rhombohedral lithium niobite [R3m] by r²SCAN → highest polar longitudinal optical phonon frequency 729 cm^-1
strontium bromapatite (Sr5(PO4)3Br) by r²SCAN → highest polar longitudinal optical phonon frequency 1095 cm^-1
tetragonal NaPrO2 [I41/amd] by r²SCAN → highest polar longitudinal optical phonon frequency 568 cm^-1
orthorhombic Ca2ZnZrS5 [Cmc21] by r²SCAN → highest polar longitudinal optical phonon frequency 366 cm^-1
LiGdSe2 [R-3m] by r²SCAN and PBEsol → highest polar longitudinal optical phonon frequency 297 cm^-1
rhombohedral calcium fluorotitanate [R-3] by r²SCAN → highest polar longitudinal optical phonon frequency 703 cm^-1
NiTiO3 [R3c] by r²SCAN+U and HSE06 → highest polar longitudinal optical phonon frequency 802 cm^-1
monoclinic GdY3O6 [C2] by r²SCAN and HSE06 → highest polar longitudinal optical phonon frequency 624 cm^-1
triclinic K3Ge(OH)S3·H2O [P-1] by r²SCAN → highest polar longitudinal optical phonon frequency 3372 cm^-1
rhombohedral AgTaWO6 [R3] by r²SCAN → highest polar longitudinal optical phonon frequency 998 cm^-1
tetragonal hafnium germanate [I41/a] by r²SCAN → highest polar longitudinal optical phonon frequency 830 cm^-1
tetragonal SnGe2O4 [P42/mbc] by r²SCAN → highest polar longitudinal optical phonon frequency 628 cm^-1
monoclinic Ni3Se4O10Cl2 [C2/m] by r²SCAN+U and HSE06 → highest polar longitudinal optical phonon frequency 910 cm^-1
CaV2O6 [C2/c] by r²SCAN → highest polar longitudinal optical phonon frequency 1042 cm^-1
Ba2Cr2Ti4O13 [C2/m] by r²SCAN+U and HSE06 → highest polar longitudinal optical phonon frequency 897 cm^-1
spinel Cu2GeO4 by PBEsol+U → highest polar longitudinal optical phonon frequency 753 cm^-1
orthorhombic thallous chloride [Cmcm] by r²SCAN and r²SCAN+rVV10 → highest polar longitudinal optical phonon frequency 179 cm^-1; vs expt.: TlCl (Pm-3m): zone-centre LO phonon = 158 cm⁻¹ (infrared reflectivity oscillator fit)
orthorhombic CaV3O7 [Pnma] by PBEsol+U → highest polar longitudinal optical phonon frequency 1059 cm^-1
Yb4OCl6 [P63mc] by r²SCAN → highest polar longitudinal optical phonon frequency 432 cm^-1
monoclinic aluminum orthophosphate [C2] by r²SCAN → highest polar longitudinal optical phonon frequency 1266 cm^-1
triclinic MnNbO3 [P-1] by r²SCAN+U and HSE06 → highest polar longitudinal optical phonon frequency 757 cm^-1
K2MgH4 [I4/mmm] by r²SCAN → highest polar longitudinal optical phonon frequency 1249 cm^-1
Cs2GeP4O13 [P-1] by r²SCAN → highest polar longitudinal optical phonon frequency 1327 cm^-1